- Al<sub>2</sub>TiLa<sub>5</sub>C<sub>2</sub> (space group I4/mmm, no. 139): DFT (PBEsol) (remark: doubtful: the cell and its end members may not have kept one structure) ΔH<sub>mix</sub> relative to Ti<sub>3</sub>AlC (Pm-3m) and La<sub>3</sub>AlC (Pm-3m) 81.25 meV per atom